DFT results

r2SCAN+rVV10 predicts that C₁₀H₁₀N₆ in P1̄, triclinic has an avg. Bader charge (C) of 0.37 e, an avg. Bader charge (H) of 0.11 e and an avg. Bader charge (N) of -0.81 e.

DFT-r2SCAN predicts that Cu₂TeS₃ in Cc, monoclinic has an avg. Bader charge (Cu) of 0.56 e, an avg. Bader charge (Te) of 1.10 e and an avg. Bader charge (S) of -0.74 e.

r2SCAN+rVV10 predicts that MgHgSe2 in P-4m2 has an avg. Bader charge (Mg) of 1.65 e, an avg. Bader charge (Hg) of 0.44 e and an avg. Bader charge (Se) of -1.04 e.

DFT-r2SCAN predicts that LaCo₂B₆ in Immm, orthorhombic has an avg. Bader charge (La) of 1.55 e, an avg. Bader charge (Co) of 0.29 e and an avg. Bader charge (B) of -0.35 e.

DFT-r2SCAN predicts that Ca₃Mg₇Cu₂ in R3̄m, rhombohedral has an avg. Bader charge (Ca) of 1.28 e, an avg. Bader charge (Mg) of 0.40 e and an avg. Bader charge (Cu) of -3.33 e.

DFT-r2SCAN predicts that ZrAgSn₂ in P4/nmm, tetragonal has an avg. Bader charge (Zr) of 1.34 e, an avg. Bader charge (Ag) of -0.36 e and an avg. Bader charge (Sn) of -0.49 e.

DFT-r2SCAN gives SrCuScTeS₂ in Cmcm, orthorhombic an avg. Bader charge (Sr) of 1.52 e, an avg. Bader charge (Cu) of 0.26 e, an avg. Bader charge (Sc) of 1.82 e, an avg. Bader charge (Te) of -1.03 e and an avg. Bader charge (S) of -1.28 e.

r2SCAN+rVV10 gives RbUH₂Br₈ in P1̄, triclinic an avg. Bader charge (Rb) of 0.88 e, an avg. Bader charge (U) of 2.26 e, an avg. Bader charge (H) of 0.19 e and an avg. Bader charge (Br) of -0.44 e.

DFT-r2SCAN gives MnRu3 in P63/mmc an avg. Bader charge (Mn) of 0.69 e and an avg. Bader charge (Ru) of -0.23 e.

DFT-r2SCAN predicts that PtSbS in P213 has an avg. Bader charge (Pt) of -0.34 e, an avg. Bader charge (Sb) of 0.96 e and an avg. Bader charge (S) of -0.62 e.

DFT-r2SCAN predicts that Y₅Pt₃ in P6₃/mcm, hexagonal has an avg. Bader charge (Y) of 1.49 e and an avg. Bader charge (Pt) of -2.40 e.

r2SCAN+U+rVV10 gives RbTi2Br8 in P-1 an avg. Bader charge (Rb) of 0.88 e, an avg. Bader charge (Ti) of 1.83 e and an avg. Bader charge (Br) of -0.57 e.

DFT-r2SCAN predicts that LuCr₂Si₂ in I4/mmm, tetragonal has an avg. Bader charge (Lu) of 1.64 e, an avg. Bader charge (Cr) of 0.43 e and an avg. Bader charge (Si) of -1.25 e.

DFT-r2SCAN predicts that Pb2AlSnS5 in Cmc21 has an avg. Bader charge (Pb) of 1.10 e, an avg. Bader charge (Al) of 2.33 e, an avg. Bader charge (Sn) of 1.35 e and an avg. Bader charge (S) of -1.18 e.

r2SCAN+U gives NaNi2H3S2O10 in C2/m an avg. Bader charge (Na) of 0.92 e, an avg. Bader charge (Ni) of 1.41 e, an avg. Bader charge (H) of 0.65 e, an avg. Bader charge (S) of 4.07 e and an avg. Bader charge (O) of -1.38 e.

r2SCAN+rVV10 gives CsPrCdTe₃ in Cmcm, orthorhombic an avg. Bader charge (Cs) of 0.79 e, an avg. Bader charge (Pr) of 1.78 e, an avg. Bader charge (Cd) of 0.48 e and an avg. Bader charge (Te) of -1.02 e.